At the r²SCAN level, Al2In2Sr3 (Immm) shows an imaginary dielectric function ε2 (interband only) at 0.5 eV of 20, an imaginary dielectric function ε2 (interband only) at 0.75 eV of 23, an imaginary dielectric function ε2 (interband only) at 1 eV of 18, an imaginary dielectric function ε2 (interband only) at 1.25 eV of 19, an imaginary dielectric function ε2 (interband only) at 1.5 eV of 21 and an imaginary dielectric function ε2 (interband only) at 2 eV of 13. According to r²SCAN, HfMgMnS4 (Imma) has a 44 component of the elastic stiffness tensor in Voigt notation of 35.4 GPa, a 55 component of the elastic stiffness tensor in Voigt notation of 35.4 GPa and a 66 component of the elastic stiffness tensor in Voigt notation of 13.8 GPa. At the r²SCAN level, MnSiZr (013) (Pnma) shows a vacuum work function of 3.97 eV. At the HSE06, of the electrons alone, at long wavelengths level, Cu2MoO5 (C2/m) shows a refractive index anisotropy (Δn) of 0.166 and an optical refractive index of 1.967. At the r2SCAN+rVV10 level, CuK2Se4Ta (Fddd) shows an E_hull of 0.0 meV per atom, a cohesion energy of 4.23 eV per atom, a density ρ of 4.66 g/cm3 and a formation energy with SOC of -1.086 eV per atom. According to GGA-PBEsol, Cl4F2TiZr (I4/mmm) has a formation energy from the elements of -2.24 eV per atom. According to r²SCAN, AsC2Zr4 (Cmcm) has a CIE L* of 70, a CIELAB a* of 2, a b* (CIELAB color) of 1 and a C* of 2. At the r2SCAN with HSE06 band edges level, an Ag vacancy defect (Vac_Ag) in Ag5Ba2LaS6 (C2/m) (4i site at (0.36, 0, 0.04), under the growth conditions most favorable for the defect) shows a defect formation energy E^f for a mid-gap Fermi level of 0.13 eV. According to r2SCAN+rVV10, Ge2La5P2 (Cmce) has a rigidity modulus of 29.3 GPa, an E-modulus of 76.7 GPa, a ν of 0.31, a density ρ of 6.15 g/cm3, a B of 67.2 GPa and a universal anisotropy index (5G_V/GR + KV/KR − 6) of 1.2. According to r²SCAN, AlGeLi (F-43m) has a highest lattice vibrational frequency of 423 cm-1, a frequency of the highest longitudinal optical (LO) mode at the Γ point of 354 cm-1, a mean phonon frequency of 254 cm-1, a ΘD from the first moment of the phonon DOS of 488 K, a maximum phonon gap of 38 cm-1 and a zero-point energy of 47.3 meV per atom. At the r²SCAN level, Ga4La3Rh4 (C2/m) shows a La 5d electron count per atom (filled states) of 2.0, a normalized first moment of the occupied La 5d projected density of states about EF of -2.42 eV, a La 4f electron count per atom (filled states) of 0.2, a normalized first moment of the occupied La 4f projected density of states about EF of -1.70 eV, a Rh 4d electron count per atom (filled states) of 8.4 and a normalized first moment of the occupied Rh 4d projected density of states about EF of -2.39 eV. According to r²SCAN, Al4NiZn (I4_1/amd) has a principal component of the electric field gradient at the nickel site of -0.36 ×10²¹ V/m², a Ni quadrupolar asymmetry parameter ηQ of 0.00, a magnitude of the Ni quadrupole coupling constant of 1.43 MHz, a highest ν_NQR(Ni) of 0.713 MHz, a principal component of the electric field gradient at the zinc site of 1.18 ×10²¹ V/m² and a Zn quadrupolar asymmetry parameter ηQ of 0.00.